{"compound": "Ga1 N4 Sc3", "space_group": "P6_3mc, No. 186", "method": "DFT (PBE)", "volume of the unit cell [Å³]": 209.1, "number of formula units Z": 2}
{"compound": "9R-BaGeO3", "space_group": "R-3m", "method": "BLYP", "unit cell volume (hexagonal axes, Z = 9) [Å³]": 645.8, "volume per atom [Å³]": 14.35}
{"compound": "CdZn3O4", "space_group": "P3m1", "method": "r2SCAN meta-GGA", "cell volume V (8 atoms) [Å³]": 102.5}
{"compound": "Lu1 Pr1 Se3", "space_group": "Cmcm, No. 63", "method": "r2SCAN+rVV10", "unit-cell volume (Z = 4) [Å³]": 519.8, "volume per atom [Å³]": 25.99}
{"compound": "Au1 Ba2", "space_group": "P-3m1, No. 164", "method": "PET-OMAD-S (machine-learned potential)", "unit cell volume (Z = 1) [Å³]": 143.2}
{"compound": "Cl1 Rb1 Se3", "space_group": "R3m, No. 160", "method": "DFT (PBEsol)", "unit-cell volume (hexagonal axes, Z = 3) [Å³]": 476.6}
{"compound": "Cu2In4SbPTe4", "space_group": "C222", "method": "BEEF-vdW", "cell volume [Å³]": 768.9, "number of formula units Z": 2, "volume per atom [Å³]": 32.04}
{"compound": "Ac2 Ca1 O4", "space_group": "I4/mmm, No. 139", "method": "DFT (PBEsol)", "cell volume [Å³]": 232.5, "number of formula units Z": 2, "volume per atom [Å³]": 16.61}
{"compound": "Eu1 Po1", "space_group": "Fm-3m, No. 225", "method": "r2SCAN+rVV10", "cell volume [Å³]": 296.7, "number of atoms in the cell": 8, "volume per atom [Å³]": 37.09}
{"compound": "Ge5 Rh10 Sn1", "space_group": "Pm, No. 6", "method": "PET-OMAD-S (machine-learned potential)", "unit cell volume [Å³]": 225.7, "number of atoms in the cell": 16}
{"compound": "spinel-type K2Zn(CN)4", "method": "HSE06+D3", "volume of the conventional unit cell (88 atoms) [Å³]": 1928}
{"compound": "Ge3 Si1", "space_group": "P3m1, No. 156", "method": "GFN1-xTB (tight binding)", "volume of the unit cell [Å³]": 189.9, "number of atoms in the cell": 8}